Calculated properties

We ran r2SCAN meta-GGA on Zn$_4$Ag$_3$PdSr$_2$ (#115) and found that its colour CIELAB (L*) is 90, its colour CIELAB (a*) is 1, its colour CIELAB (b*) is 5 and its colour CIELAB (C*) is 6.

When MgTaRhIr (F-43m) is calculated with r2SCAN meta-GGA, the colour CIELAB (L*) is 72, the colour CIELAB (a*) is 6, the colour CIELAB (b*) is 3 and the colour CIELAB (C*) is 7.

We ran r2SCAN meta-GGA on ZnAg$_3$Sr$_2$Ge$_4$ (#115) and found that its colour CIELAB (L*) is 68, its colour CIELAB (a*) is 10, its colour CIELAB (b*) is -6 and its colour CIELAB (C*) is 12.

We ran r2SCAN meta-GGA on Nb6WGa (Pm-3) and found that its colour CIELAB (L*) is 83, its colour CIELAB (a*) is 1, its colour CIELAB (b*) is 0.00 and its colour CIELAB (C*) is 1.

When Y3PdAl3Ge2 (P-62m) is calculated with r2SCAN meta-GGA, the colour CIELAB (L*) is 76, the colour CIELAB (a*) is 5, the colour CIELAB (b*) is -3 and the colour CIELAB (C*) is 6.

We ran r2SCAN meta-GGA on In$_3$Cu (#11) and found that its colour CIELAB (L*) is 94, its colour CIELAB (a*) is 0.00, its colour CIELAB (b*) is -1 and its colour CIELAB (C*) is 1.

We ran r2SCAN meta-GGA on PdRh5Te8 (F-43m) and found that its colour CIELAB (L*) is 76, its colour CIELAB (a*) is -1, its colour CIELAB (b*) is 2 and its colour CIELAB (C*) is 2.

When Zn$_2$NiTi (#139) is calculated with r2SCAN meta-GGA, the colour CIELAB (L*) is 76, the colour CIELAB (a*) is 1, the colour CIELAB (b*) is 3 and the colour CIELAB (C*) is 3.